DFT results

Calculations on CaPd3B (R3m) with DFT (r2SCAN) yield a unit-cell volume (hexagonal axes, Z = 3) of 233.4 Å³ and a volume per atom of 15.56 Å³. Calculations on Ta₅Ge₃ (I4/mcm) with DFT-PBE yield a unit cell volume of 537.6 Å³, a number of atoms in the cell of 32 and a volume per atom of 16.80 Å³.